{"formula": "In₅P₄As", "sg": "No. 44", "xc": "r2SCAN meta-GGA", "isotropic aggregate VP [km s⁻¹]": 4.760, "transverse sound velocity vt of the polycrystalline aggregate [km s⁻¹]": 2.618, "ΘD (elastic) [K]": 292.2}
{"formula": "La4N3", "sg": "Pm-3m", "xc": "PET-MAD-S 1.6 (machine-learned potential)", "isotropic aggregate VP [km s⁻¹]": 4.988, "transverse sound velocity vt of the polycrystalline aggregate [km s⁻¹]": 2.846, "ΘD (elastic) [K]": 343.2}
{"formula": "CuCo₄Se₈", "sg": "No. 216", "xc": "PET-OMat-S (machine-learned potential)", "isotropic aggregate VP [km s⁻¹]": 3.540, "transverse sound velocity vt of the polycrystalline aggregate [km s⁻¹]": 1.643, "ΘD (elastic) [K]": 206.6}
{"formula": "BaSr₃S₄", "sg": "No. 221", "xc": "SevenNet-l3i5+D3(BJ) (machine-learned potential)", "isotropic aggregate VP [km s⁻¹]": 4.600, "transverse sound velocity vt of the polycrystalline aggregate [km s⁻¹]": 2.555, "ΘD (elastic) [K]": 277.3}